magnesium indium telluride [I$\bar{4}$] / r²SCAN+rVV10 / DOS effective mass m$_{d}$* of the conduction band: 0.20 m_e / effective density of states for electrons at T = 300 K: 2.3e+18 cm⁻³ / energy offset of the second conduction band from the first: 0.36 eV / valence-band hole effective mass: 0.74 m_e / DOS effective mass m*$_{DOS}$ (holes): 1.9 m_e / effective density of states in the valence band at 300 K: 6.7e+19 cm⁻³
I-copper tungsten sulfide, n-type conduction / HSE06 + SOC / S (300 K, doping 1e+18 cm⁻³): -578 μV K⁻¹ / S (300 K, doping 1e+19 cm⁻³): -381 μV K⁻¹ / S (300 K, doping 1e+20 cm⁻³): -191 μV K⁻¹ / S (300 K, doping 1e+21 cm⁻³): -83 μV K⁻¹
Pd8Sn2As [P4/mmm] / DFT (r2SCAN) / real part of the dielectric function at 633 nm: -7.8 / imaginary dielectric function ε$_{2}$(633 nm): 27
CrNi2Ir [I-4m2], (001) surface, ending in NiIr over CrNi / DFT (r2SCAN) / vacuum work function: 5.08 eV
Be$_{2}$SiC$_{2}$ [P$\bar{4}$m2] / r²SCAN+rVV10 / ρ$_{calc}$: 2.88 g cm⁻³ / cohesive energy: 5.67 eV/atom
Ca2Sb2S5 [P21/c] / r²SCAN and r²SCAN+rVV10 / clamped-ion dielectric permittivity ε(∞): 6.90 / ε$_{ionic}$: 8.16 / n: 2.63 / double refraction: 0.206 / electronic zero-frequency reflectivity R(0): 0.201 / optical polarizability: 35.8 Å³ per formula unit
HfPt$_{2}$NiGe$_{2}$ [P$\bar{4}$m2] / DFT (LDA) / electronic density of states near the Fermi level (within about 0.2 eV): 0.564 states/eV per atom
CaAuAg [Imma], using the CaRhAg cell parameters / DFT-PBEsol / electronic density of states near the Fermi level (within about 0.2 eV): 0.551 states/eV per atom / direction-averaged Drude plasma frequency: 4.952 eV / (ρλ)_avg over directions: 11.88 10⁻¹⁶ Ω m²
Y3Ga5TiO14 [P321], holes / HSE06 + SOC / S (900 K, doping 1e+18 cm⁻³): 799 μV K⁻¹ / S (900 K, doping 1e+19 cm⁻³): 600 μV K⁻¹ / S (900 K, doping 1e+20 cm⁻³): 403 μV K⁻¹ / S (900 K, doping 1e+21 cm⁻³): 211 μV K⁻¹
ZrMnGa$_{5}$ [P4/mmm] / DFT (r2SCAN) / largest sphere-integrated spin magnetic moment: 2.56 μB
BGO (bismuth germanate), n-type conduction / r²SCAN + SOC / S (900 K, doping 1e+18 cm⁻³): -760 μV K⁻¹ / S (900 K, doping 1e+19 cm⁻³): -562 μV K⁻¹ / S (900 K, doping 1e+20 cm⁻³): -363 μV K⁻¹ / S (900 K, doping 1e+21 cm⁻³): -165 μV K⁻¹
Ti$_{2}$SbN [P6$_{3}$/mmc] / DFT (r2SCAN) / unscreened Drude ħω_p: 4.68 eV / minimum unscreened ħω_p over polarizations: 4.42 eV / lowest volume plasmon energy E$_{p}$: 16.41 eV / −Re(ε)/Im(ε) at a wavelength of 633 nm: 0.21 / solar absorptance of an opaque sample: 40 % / daylight transmittance of a 10 nm film: 27 %
NaEr(PO$_{4}$)F [C2/m], n-type conduction / r²SCAN + SOC / S (600 K, doping 1e+18 cm⁻³): -494 μV K⁻¹ / S (600 K, doping 1e+19 cm⁻³): -298 μV K⁻¹ / S (600 K, doping 1e+20 cm⁻³): -125 μV K⁻¹
BiVO(PO$_{4}$) [P$\bar{1}$] / r²SCAN+U and HSE06 / clamped-ion dielectric permittivity ε(∞): 3.98 / ε$_{ionic}$: 7.90 / n: 2.00 / double refraction: 0.088 / electronic zero-frequency reflectivity R(0): 0.111 / optical polarizability: 12.3 Å³ per formula unit
Ag$_{2}$AuIn [I4/mmm] / DFT (r2SCAN) / R(450 nm): 82 % / R(550 nm): 83 % / R(633 nm): 80 % / R(650 nm): 79 %
C$_{16}$H$_{28}$N$_{2}$NiO$_{10}$S$_{4}$ [P$\bar{1}$] / r²SCAN+rVV10 / 2p orbital population per N atom (occupied states): 3.3 / occupied N 2p band center relative to the valence band maximum: -7.94 eV / 1s orbital population per H atom (occupied states): 0.6 / occupied H 1s band center relative to the valence band maximum: -6.44 eV / 3d orbital population per Ni atom (occupied states): 8.7 / occupied Ni 3d band center relative to the valence band maximum: -1.06 eV
Y$_{6}$GaTe$_{3}$S$_{2}$ [C2/m] / r²SCAN+rVV10 / ρλ along the worst axis: 50.1 ×10⁻¹⁶ Ω m²
C$_{6}$H$_{4}$N$_{4}$O$_{3}$Zn [P2$_{1}$/c], H monovacancy, Wyckoff 4e, x = 0.47, y = 0.63, z = 0.23, equilibrated with the competing phases the compound would decompose into / r²SCAN+rVV10 with HSE06 band edges (remark: further charges may be stable) / ΔE$_{f}$(q = +1) with the Fermi energy at the VBM: -0.48 eV / ΔE$_{f}$(q = 0) with the Fermi energy at the VBM: 1.87 eV / ΔE$_{f}$(q = -1) with the Fermi energy at the VBM: 4.57 eV
Mo$_{4}$ZnAlC$_{2}$ [P$\bar{6}$m2] / DFT (r2SCAN) / Mo 4d partial density of states at the Fermi level per eV per Mo atom: 0.76 / Zn 3d partial density of states at the Fermi level per eV per Zn atom: 0.013 / Al 3p partial density of states at the Fermi level per eV per Al atom: 0.097 / C 2p partial density of states at the Fermi level per eV per C atom: 0.049
HfZrBiAs [P63mc] / DFT (r2SCAN) / D(E$_{F}$): 0.26 per eV per atom
Zn2Sn2As3P [C2], Fe on Sn's site, in the growth that favours it most / r²SCAN+rVV10 with HSE06 band edges / ΔE$_{f}$(q = 0) with the Fermi energy at the VBM: 1.93 eV / ΔE$_{f}$(q = -1) with the Fermi energy at the VBM: 2.09 eV / ΔE$_{f}$(q = -2) with the Fermi energy at the VBM: 3.08 eV / ΔE$_{f}$(q = -3) with the Fermi energy at the VBM: 4.91 eV
HfFe$_{6}$Zn$_{6}$ [Immm] / DFT (r2SCAN) / Hf 5d partial density of states at the Fermi level per eV per Hf atom: 0.71 / Fe 3d partial density of states at the Fermi level per eV per Fe atom: 0.67 / Zn 3d partial density of states at the Fermi level per eV per Zn atom: 0.016
YBS$_{3}$O$_{12}$ [C2/c], O monovacancy, Wyckoff position 8f (0.15, 0.15, 0.32), at the chemical potential limit most favorable to the defect / r²SCAN with HSE06 band edges (remark: further charges may be stable) / defect formation enthalpy with the Fermi energy at midgap: 1.10 eV
Cu$_{2}$CdSnTeSe$_{3}$ [Cm], In incorporated on the Cd sublattice / hybrid DFT (HSE06) / (+1/0) donor level above the valence band: 0.60 eV / (+1/0) donor level below the conduction band: 0.00 eV